formula	symmetry	theory	result
Cs4AuHCl2	P2/m	PBEsol+D3	cell volume (Z = 1) 317.6 Å³; volume per atom 39.70 Å³
wurtzite cadmium sulphide	-	Stillinger-Weber (force field)	unit-cell volume (4 atoms) 99.33 Å³; volume per atom 24.83 Å³
CuAlSi2As4	Pmn21	r²SCAN	unit cell volume 337.3 Å³; number of atoms in the cell 16; volume per atom 21.08 Å³
LuGa2AlSe6	R3	GGA-PBE	volume of the conventional unit cell (hexagonal axes, Z = 3) 703.9 Å³
Ag2CdSiS4	I-42m	r²SCAN+D3(BJ)-ATM+SOC	volume of the unit cell 351.6 Å³; number of formula units Z 2
Li3YMn2Zr2N6	Pc	r²SCAN	conventional cell volume 312.8 Å³; number of formula units Z 2
Zn2TaN3	Cmc21	GGA-PBEsol	unit cell volume (Z = 4) 298.3 Å³
LaOs2Ga2C	P4/mmm	PET-OMAD-S (machine-learned potential)	unit cell volume (Z = 1) 94.98 Å³
SrAg2GeS2Se2	C2	r²SCAN	cell volume V 387.2 Å³; number of atoms in the cell 16
Cu5Au3In	Imm2	SOGGA	unit cell volume (Z = 2) 255.2 Å³; volume per atom 14.18 Å³
K5AgO2Te	P4/mmm	r²SCAN+rVV10	unit cell volume (Z = 1) 263.3 Å³
AgIn2	I4/mcm	PET-OMat-S (machine-learned potential)	unit cell volume (12 atoms) 304.6 Å³
BiGaO4	Cmmm	r²SCAN	unit cell volume (Z = 2) 141.0 Å³
Nb5MoMn4	P4/mmm	GGA-PBEsol	volume of the unit cell 143.8 Å³; number of formula units Z 1; volume per atom 14.38 Å³
Ce2ReN3	Immm	r²SCAN	volume of the conventional unit cell (12 atoms) 168.8 Å³
Au3In	Fmmm	r²SCAN	conventional cell volume 589.7 Å³; number of atoms in the cell 32
ordered Mg0.25Hg0.5Cd0.25Te	I-42m	r²SCAN+rVV10	unit cell volume 549.6 Å³; number of atoms in the cell 16
urania (UO2)	Fm-3m	revPBE+D3	unit cell volume 156.6 Å³; number of atoms in the cell 12
SrTi3Au5	P21/m	r²SCAN	unit cell volume 1444 Å³; number of formula units Z 8; volume per atom 20.06 Å³
Ba16CuZn3Ga4N16	Pmmm	optB86b-vdW	volume of the conventional unit cell 881.6 Å³; number of atoms in the cell 40; volume per atom 22.04 Å³
C2H5Cl	P21/c	LDA	conventional cell volume (32 atoms) 274.3 Å³; volume per atom 8.571 Å³
HgZn2S3	Imm2	r²SCAN+rVV10	unit cell volume 254.0 Å³; number of atoms in the cell 12
ruthenium tetroxide (RuO4)	I-42m	vdW-DF3-opt2	unit cell volume 152.4 Å³; number of atoms in the cell 10
rock-salt calcium telluride	-	PBEsol, at 300 K with vibrations, on the crystal relaxed again in that	cell volume (Z = 4) 253.3 Å³